formula  space group  functional  number of electrons in occupied 5p states per Ba atom  centre of gravity of the occupied Ba 5p states with respect to the Fermi energy [eV]  number of electrons in occupied 5d states per Au atom  centre of gravity of the occupied Au 5d states with respect to the Fermi energy [eV]
ordered Ba0.2Ca0.8Au  P4/mmm, tetragonal  r²SCAN  6.0  -14.24  9.8  -4.70